Simulation summary

BiTe<sub>2</sub>Br<sub>4</sub> [P-1, #2] by r2SCAN+rVV10 -> volume of the unit cell (14 atoms) 492.2 Å³
RbCa<sub>2</sub>Mo<sub>2</sub>O<sub>8</sub>(OH)·H<sub>2</sub>O [Cc, #9] by HSE06 -> volume of the unit cell 1081 Å³, number of atoms in the cell 72
ordered Ta<sub>0.5</sub>Nb<sub>0.5</sub>C [P-6m2, #187] by PET-MAD-S 1.6 (machine-learned potential) -> volume of the unit cell 46.62 Å³, number of atoms in the cell 4
cubic rubidium manganese trichloride by r²SCAN -> volume of the unit cell 127.2 Å³, number of formula units Z 1
Ti2Ru3PtAl2 [P4/mmm] by r2SCAN+SOC -> volume of the unit cell (8 atoms) 112.6 Å³
Zr<sub>2</sub>Pt<sub>2</sub>GaSb [I-42d, #122] by PBEsol -> volume of the unit cell (24 atoms) 487.9 Å³
Ba<sub>2</sub>N<sub>2</sub>F [C2/c, #15] by PBEsol -> volume of the unit cell 382.6 Å³, number of formula units Z 4
SnSi2GeO8 [C2] by PBEsol -> volume of the unit cell (24 atoms) 368.4 Å³, volume per atom 15.35 Å³
Li<sub>2</sub>CrHf<sub>2</sub>S<sub>6</sub> [C2/m, #12] by r²SCAN -> volume of the unit cell (Z = 2) 421.7 Å³, volume per atom 19.17 Å³
CoAl<sub>2</sub>Si [P6<sub>3</sub>/mmc, #194] by r²SCAN -> volume of the unit cell (8 atoms) 104.8 Å³, volume per atom 13.10 Å³
MgScV<sub>2</sub>N [P4/mmm, #123] by r2SCAN+SOC -> volume of the unit cell 71.11 Å³, number of formula units Z 1, volume per atom 14.22 Å³
LiNi<sub>2</sub> [Fd-3m, #227] by SevenNet-0 (machine-learned potential) -> volume of the unit cell 286.0 Å³, number of atoms in the cell 24